YbP2N4 (Cc) was studied in r2SCAN + spin-orbit coupling, where its spin-splitting energy ΔE (VB) equals 3 meV and its SOC-induced conduction-band spin splitting equals 11 meV.
Within DFT (r2SCAN), sodalite-type Li4Al3Ge3O12Br (at 300 K) is found to have a median heat-carrier MFP of 110 nm, a κ-weighted median phonon speed of 2.9 km/s and a median lifetime of heat-carrying phonons of 34 ps.
Within DFT (r2SCAN), Ti3CSe (Cmcm) is found to have a ρ (I ∥ a) at 300 K of 53 μΩ·cm, a 300 K resistivity in the b direction of 97 μΩ·cm and a c-axis resistivity at 300 K of 52 μΩ·cm.
Within DFT (r2SCAN), Nb2WMo6 (C2/m) is found to have a number of electrons in occupied 4d states per Nb atom of 4.2, a mean energy of the filled niobium 4d states measured from the Fermi level of -2.50 eV, a number of electrons in occupied 5d states per W atom of 4.8, a mean energy of the filled tungsten 5d states measured from the Fermi level of -2.70 eV, a number of electrons in occupied 4d states per Mo atom of 5.2 and a mean energy of the filled molybdenum 4d states measured from the Fermi level of -2.66 eV.
Within DFT (r2SCAN), BaH2SiP4O14 (P-1) is found to have an elastic constant C44 of 20.4 GPa, an elastic constant C55 of 45.3 GPa, an elastic constant C66 of 41.4 GPa, an elastic constant C14 of -8.6 GPa, an elastic constant C15 of 16.1 GPa and an elastic constant C16 of 0.8 GPa.
FePtSi (Pnma) was studied in DFT (r2SCAN), where its E_f equals -0.42 eV atom⁻¹.
A hydrogen interstitial defect (H(i)) in Hf3O3N2 (Cm) was studied in DD-RSH-CAM (remark: further charges may be stable), where its (+/-) defect level above the top of the valence band equals 3.48 eV and its (+/-) defect level below the bottom of the conduction band equals 1.75 eV.
the Nb6SbTe (111) surface (Pm-3) (top layer 3 Nb, then Te and, on the other side, top layer Sb, then 3 Nb) was studied in DFT (r2SCAN), where its avg. surface energy γs equals 2.09 J m-2 and its mean direction-averaged surface stress (tensile positive) equals 1.5 N/m.
Zr2TiZn3 (P4/mmm) was studied in DFT (r2SCAN), where its shortest Ti–Zn bond length equals 2.71 Å and its shortest Zr–Zn bond length equals 2.86 Å.
Within r2SCAN+rVV10, La2Ir2Si (C2/c) is found to have an adhesion energy per unit area on Mg(0001) calculated with r2SCAN+rVV10 of 1.76 J m-2.
Within DFT (r2SCAN), La5Au4Ga (P4/mmm) is found to have a volume per atom of 26.9 Å³ per atom.
Within HISS, PSe2S3F (P1) is found to have a theoretical lowest direct bandgap of 2.450 eV.
Be2GeSiP4 (I-4) (at 300 K) was studied in DFT (r2SCAN), where its frequency ω at which the normalized cumulative κL of 100 nm grains reaches 50% equals 124 cm^-1 and its frequency ω at which the normalized cumulative κL of 100 nm grains reaches 90% equals 268 cm^-1.
Within r2SCAN+rVV10 shifted to the HSE06 gap, C12H13NO3 (P2_1) is found to have an energy at which direct absorption first reaches 1 per micrometre of 4.29 eV, a theoretical absorption onset relative to the band gap of 0.02 eV, a direct optical absorption coefficient α at λ = 589 nm of 0.00 per μm and an ideal PCE at 0.5 μm absorber thickness (direct transitions only) of 0.0 %.
ZrCu3Zn2 (P6_3/mmc) was studied in DFT (r2SCAN), where its mean Bader effective charge QB of Zr equals 1.61 e, its mean Bader effective charge QB of Cu equals -0.52 e and its mean Bader effective charge QB of Zn equals -0.02 e.
Within r2SCAN with HSE06 band edges, potassium on the barium site (KBa) in Ba2Y2O5 (C2/m) is found to have a (0/-) defect level above the top of the valence band of 0.90 eV and a (0/-) defect level below the bottom of the conduction band of 3.45 eV.